PET-OMat-S (machine-learned potential) run on eldfellite (FeNaS₂O₈) finished: cell volume = 313.3 Å³, number of atoms in the cell = 24
r2SCAN+U run on CoLaSrO₄ [P-1] finished: cell volume = 366.2 Å³, number of atoms in the cell = 28
GGA-PBEsol run on cubic perovskite lead metastannate [Pm-3m] finished: cell volume = 67.68 Å³, number of atoms in the cell = 5, volume per atom = 13.54 Å³
B3LYP run on Ti2GaN [P63/mmc] finished: cell volume = 105.1 Å³, number of formula units Z = 2
r²SCAN run on AlZn₂AgO₄ [I-42m] finished: cell volume (16 atoms) = 194.5 Å³, volume per atom = 12.15 Å³
optB88-vdW run on RuMo [Pmma] finished: cell volume = 59.29 Å³, number of atoms in the cell = 4, volume per atom = 14.82 Å³
r²SCAN run on Rh₃Tm₂Ge [R-3m] finished: cell volume (hexagonal axes) = 308.3 Å³, number of formula units Z = 3
r²SCAN run on Ni2PdSn4 [P1] finished: cell volume (Z = 2) = 262.2 Å³
r²SCAN run on Pb₆NaS₇ [R-3] finished: cell volume (hexagonal axes) = 1078 Å³, number of atoms in the cell = 42, volume per atom = 25.66 Å³
DFT-LDA run on B2 CdAg finished: cell volume (Z = 1) = 35.08 Å³
EAM (force field) run on PtCoFe₂ [R3m] finished: cell volume (hexagonal axes) = 146.4 Å³, number of formula units Z = 3
r²SCAN run on Pt₂BaAs [I-42d] finished: cell volume (Z = 4) = 442.3 Å³
GGA-PBEsol run on Ti2Zn5Ir [I4/mmm] finished: cell volume = 227.1 Å³, number of atoms in the cell = 16
DFT-LDA run on AsTeS₃ [P2₁/m] finished: cell volume = 215.2 Å³, number of atoms in the cell = 10, volume per atom = 21.52 Å³
r²SCAN run on benitoite-type SnBaSi₃O₉ finished: cell volume = 390.6 Å³, number of formula units Z = 2
r²SCAN run on SnGa₂Au₄ [R-3m] finished: cell volume (hexagonal axes) = 429.2 Å³, number of formula units Z = 3